Calculated properties

BaP2Ti (space group P-3m1) by r2SCAN meta-GGA => cell volume V 93.08 Å³, number of formula units Z 1
NaZr2AsTe2 (space group R-3m) by r2SCAN+rVV10 => unit cell volume (hexagonal axes, Z = 3) 448.2 Å³, volume per atom 24.90 Å³